DFT results

Eliashberg theory (on r²SCAN's linear response, with PBEsol's spin-orbit correction) run on orthorhombic In3SbTe2 [Immm, orthorhombic] finished: Sommerfeld coefficient γ (r2SCAN, SOC-corrected where applicable) = 5.75 mJ/(mol K²), T_c (anisotropic Eliashberg, r2SCAN, any SOC correction included) = 0.4 K, electron-phonon coupling constant λ = 0.446, T_c (iso. Eliashberg, r2SCAN, incl. any SOC correction) = 0.4 K, clean-limit λ_L (r2SCAN, SOC-corrected where applicable) = 42 nm, intrinsic coherence length ξ_0 (r²SCAN, SOC-corrected where applicable) = 2834 nm
r²SCAN with the coupling to phonons run on orthorhombic NaC6 (sodium carbide) [Immm, orthorhombic], spin-orbit: if heavy finished: Sommerfeld coefficient γ (r2SCAN, SOC-corrected where applicable) = 7.18 mJ/(mol K²)
r²SCAN with the coupling to phonons run on tetragonal intermetallic LiAl7 [P4/mmm, tetragonal] finished: Sommerfeld coefficient γ (r2SCAN, SOC-corrected where applicable) = 10.11 mJ/(mol K²)
r²SCAN with the coupling to phonons run on L12-ordered Cu3Ag finished: Sommerfeld coefficient γ (r2SCAN, SOC-corrected where applicable) = 3.03 mJ/(mol K²)